First-principles data

Crystal & Space group & Case & Functional & Remark & Result \\
\hline
Ti6Sn2As & P-62m & - & r2SCAN & - & N(E_F) with SOC 0.55 per eV per atom \\
Cs2TlVF6 & R-3m & - & r2SCAN+U & - & modulus of the V atomic spin moment with SO coupling 1.54 Bohr magnetons; total spin moment (SOC included) 2.00 μB per formula unit \\
C18H22N4O8 & P-1 & - & r2SCAN+rVV10 shifted to the HSE06 gap & - & zero-frequency electronic refractive index 1.83; electronic contribution to the dielectric constant 3.36; index of refraction n for 589 nm light 1.92; birefringence in the long-wavelength limit 0.567; birefringence at 589 nm 0.699; Abbe's number 10 \\
L10 NbIr & - & -1% uniaxial deformation along [100] & PET-OMAD-S (machine-learned potential) & - & lowest optical phonon frequency at Γ (imaginary shown as negative) 148.8 1/cm \\
P4/mbm YB4(110) on P63mc AlN(10-10) & - & - & r2SCAN+rVV10 & this method failed a lab check: work of separation & separation work 2.43 J m⁻² \\
Ga2S3 & Imm2 & Mg on Ga's site & r2SCAN with HSE06 band edges & - & acceptor ionization energy (0/1-) 0.83 eV; E_CBM - E(0/1-) 1.75 eV \\
BaNi2Ga2 & Fddd & - & r2SCAN & - & 450 nm reflectance 42 %; 550 nm reflectance 45 %; 633 nm reflectance 53 %; 650 nm reflectance 56 % \\
TlMoBr5 & P-1 & - & r2SCAN+U+rVV10 & - & net magnetization 0.11 T \\
LiAgVF6 & P312 & at the lattice parameters of NaLiVF6 & PBEsol+DMFT & - & maximum PM-phase persistent d-shell moment 1.899 Bohr magnetons; highest instantaneous on-site magnetic moment of the d electrons 2.135 Bohr magnetons \\
Cs2TlSbBr6 & P21/c & - & r2SCAN+rVV10 & - & energy above hull (E_hull) 25 meV atom⁻¹; energy of cohesion 2.88 eV/atom; mass density 4.56 g cm⁻³; formation energy with SOC -1.295 eV/atom \\
(100)-oriented cubic perovskite barium zirconate surface & - & outermost layer ZrO2, subsurface BaO, from the bulk band edges & HSE06 & - & conduction band minimum below the vacuum level 1.54 eV \\
V3SbO10 & Pc & - & HSE06 & - & calculated band gap 2.84 eV \\
CoAg2CuSn4 & P3m1 & - & AM05 & doubtful: it includes the strain energy of another functional's geometry & heat of formation -0.02 eV/atom \\
CuFeF6 & R-3 & - & r2SCAN+U & - & V_zz at the F nucleus 16.6 ×10²¹ V/m²; F quadrupolar asymmetry parameter η_Q 0.20 \\
BaSrCa2Bi2O & I4mm & - & r2SCAN & - & m_e* 0.19 m₀ \\
La2RuCu3Ga4 & P-4m2 & - & r2SCAN & - & CIE L* 80; a* -1; b* 4; CIELAB chroma C* 4 \\